First-principles data

With r²SCAN, we obtain for Ni3Be2 [I4/mmm] a cell volume V (Z = 6) of 271.2 Å³ and a volume per atom of 9.040 Å³.